{"formula": "SrAg", "sg": "Pnma", "xc": "r2SCAN", "temperature coefficient of resistivity at 300 K [% per K]": 0.34, "electrical resistivity at 77 K [μΩ cm]": 4.2, "8 nm wire resistivity at 300 K along the best of three axes [μΩ cm]": 28, "current-weighted electron mean free path at 300 K [nm]": 12, "Drude lifetime τD at T = 300 K [fs]": 21, "electron thermal conductivity ke at 300 K (WF law) [W m⁻¹ K⁻¹]": 38}